Computed values

crystal & symmetry & theory & κ$_{lat}$ at 300 K from Slack's equation [W m⁻¹ K⁻¹] \\
\hline
ordered Sc$_{0.25}$Al$_{0.75}$N & Cm, monoclinic & Slack's formula on r²SCAN's elastic constants & 20.1 \\